Calculated properties

Task: estimate the DFT-r2SCAN result for Cu4HfS4 in I-42m.
Answer: vibrational Helmholtz free energy at 50 K 33 meV atom⁻¹, vibrational Helmholtz free energy at 100 K 29 meV atom⁻¹, vibrational Helmholtz free energy at 200 K 9 meV atom⁻¹, vibrational Helmholtz free energy at 298 K -22 meV atom⁻¹, vibrational Helmholtz free energy at 600 K -157 meV atom⁻¹ and vibrational Helmholtz free energy at 1000 K -396 meV atom⁻¹

Task: estimate the DFT-r2SCAN result for Hf3Co4Ge2Si2 in Immm.
Answer: number of electrons in occupied 4p states per Ge atom 3.1, occupied Ge 4p band center relative to the Fermi level -3.67 eV, number of electrons in occupied 3p states per Si atom 3.1 and occupied Si 3p band center relative to the Fermi level -4.04 eV

Task: estimate the r2SCAN+rVV10 result for La6Bi5Te(10-1) surface in C2/m (top layer La6Bi5Te, then La6Bi5Te).
Answer: shift of the outer La atoms toward the vacuum, relative to the slab midplane -0.13 Å, shift of the outer Bi atoms toward the vacuum, relative to the slab midplane 0.10 Å and shift of the outer Te atoms toward the vacuum, relative to the slab midplane 0.04 Å

Q: What does r2SCAN+rVV10 give for CsLi2BrCl2 in Cmcm?
A: The energy separation ΔE to the next valence band is 0.07 eV.

Task: estimate the DFT-r2SCAN result for palmierite (potassium lead sulfate).
Answer: 11 component of the elastic stiffness tensor in Voigt notation 81.1 GPa, 12 component of the elastic stiffness tensor in Voigt notation 39.7 GPa, 13 component of the elastic stiffness tensor in Voigt notation 27.9 GPa, 33 component of the elastic stiffness tensor in Voigt notation 78.4 GPa, 44 component of the elastic stiffness tensor in Voigt notation 23.9 GPa and 14 component of the elastic stiffness tensor in Voigt notation -5.4 GPa

Q: What does DFT-r2SCAN give for Mg2ZrAu2Ga2 in R-3m?
A: The calculated band gap Eg is 0.00 eV.

Q: What does DFT-r2SCAN give for BiGaTeO6 in P312 (at 300 K)?
A: The phonon thermal conductivity is 5.6 W/m·K, the isotopically pure lattice thermal conductivity is 5.6 W/m·K, the lattice thermal conductivity including grain-boundary scattering (100 nm grains) is 4.0 W/m·K, the phonon thermal diffusivity is 2.3 mm²/s, the heat capacity at constant volume (Cv) is 2.44 MJ/(m³ K) and the anharmonic phonon linewidth as a percentage of phonon frequency (weighted by heat capacity) is 1.6.

Q: What does DFT-HSE06 give for In on Si's site next to interstitial F in diamond cubic Si in Fd-3m (remark: shallow levels aren't counted)?
A: The charge state with the lowest formation energy at every EF in the gap is 0 e.

Q: What does DFT-HSE06 give for the oxygen self-interstitial in In6MoO12 in R-3?
A: The E(3+/2+) - E_VBM is 0.96 eV, the E_CBM - E(3+/2+) is 2.71 eV, the E(2+/+) - E_VBM is 1.30 eV, the E_CBM - E(2+/+) is 2.37 eV, the E(+/0) - E_VBM is 1.66 eV and the E_CBM - E(+/0) is 2.01 eV.

Q: What does DFT-r2SCAN give for RhCuGa2 in Cmme?
A: The cell volume per atom is 13.4 Å^3/atom.

Task: estimate the r2SCAN+U result for MgMn2SnO6 in R3.
Answer: formation energy relative to the convex hull 53 meV atom⁻¹, mass density 5.35 g/cm^3 and formation energy per atom including spin-orbit coupling -2.169 eV/atom

Q: What does r2SCAN+rVV10 shifted to the HSE06 gap give for CrS6F2 in C2/m?
A: The RI (long-wavelength limit) is 2.30, the high-frequency dielectric constant is 5.29, the refractive index at 589 nm is 2.51, the long-wavelength Δn is 0.542, the Δn(589 nm) is 0.760 and the lowest photon energy with direct absorption coefficient α_dir ≥ 1 μm⁻¹ is 2.21 eV.

Q: What does DFT-r2SCAN give for Zr4MnFe3 in P4/mmm?
A: The main component Vzz of the EFG tensor at Mn is 0.13 ×10²¹ V/m², the ηQ(Mn) is 0.00, the absolute value of eQV_zz/h at the manganese nucleus is 1.06 MHz and the frequency of the uppermost Mn NQR line is 0.319 MHz.

Task: estimate the r2SCAN+U+rVV10 result for Na3Li3MnI8 in R-3m.
Answer: E(VB) − E(VB−1) in the spin channel of the valence-band maximum 0.12 eV

Task: estimate the DD-RSH-CAM with spin-orbit coupling result for chalcopyrite zinc germanium arsenide.
Answer: calculated Eg^dir − Eg (DD-RSH-CAM) 0.00 eV

Task: estimate the DFT-r2SCAN result for Sc2CoPt in Fm-3m.
Answer: modulus of rigidity (G) 65.0 GPa, Young modulus 167 GPa, Poisson's coefficient ν 0.28, mass density 8.49 g/cm^3, bulk modulus of elasticity 127 GPa and elastic anisotropy index Aᵁ 0.03

Q: What does DFT-r2SCAN give for Sc4PdZnAl2 in R-3m?
A: The free-carrier plasma energy without interband screening is 3.26 eV, the minimum unscreened ħω_p over polarizations is 3.20 eV, the lowest plasmon energy is 13.71 eV, the solar absorptance at zero transmittance is 48 %, the luminous transmittance of a 10 nm thick film is 30 % and the energy width ΔE of the hyperbolic window is 0.00 eV.

Q: What does DFT-r2SCAN give for VIrGe in F-43m?
A: The high-frequency dielectric constant is 25.4, the phonon contribution to the static permittivity is 13.5, the refractive index is 5.04, the birefringence Δn is 0.000, the normal-incidence reflectivity from ε∞ is 0.447 and the electronic dipole polarizability is 10.4 Å³ per formula unit.

Task: estimate the DFT-r2SCAN result for Cs2AlU3O12 in R-3m.
Answer: average Bader volume of Cs 38.7 Å3, average Bader volume of Al 3.2 Å3, average Bader volume of U 14.1 Å3 and average Bader volume of O 15.7 Å3

Task: estimate the r2SCAN+rVV10 result for OsAl2(001) grown on ZnO(10-10).
Answer: work of separation per unit area 2.32 J m-2, shortest distance across the interface 1.83 Å and interface dipole barrier -1.12 eV

Task: estimate the PBEsol+DMFT at 600 K with a fixed double counting result for Zr2MnB6 in Pbam (double counting: fixed, kelvin: 600).
Answer: spectral weight on magnetic ions normalised to the total at the poorer edge of the DMFT energy gap, assigned 0 if there is no gap or a broad band sets it 0.00 % and mean persistent Mn moment (DMFT) 0.40 Bohr magnetons

Task: estimate the r2SCAN + spin-orbit coupling result for electrons in LiBF4 in P3121.
Answer: Seebeck coefficient (1e+18 cm⁻³ doping, 300 K) -449 uV/K, Seebeck coefficient (1e+19 cm⁻³ doping, 300 K) -255 uV/K, Seebeck coefficient (1e+20 cm⁻³ doping, 300 K) -93 uV/K and Seebeck coefficient (1e+21 cm⁻³ doping, 300 K) -21 uV/K

Task: estimate the r2SCAN+rVV10 with HSE06 band edges result for the KLaS2(10-14)/hexagonal MoTe2(0001) heterointerface.
Answer: valence band discontinuity ΔEv (positive if higher in the film) -0.395 eV and conduction band discontinuity ΔEc (positive if higher in the film) 1.84 eV

Q: What does DFT-HSE06 give for NaReN2 in P-6m2?
A: The calculated smallest valence-to-conduction band separation at the same k-point is 2.64 eV and the calculated SOC-corrected band gap is 0.66 eV.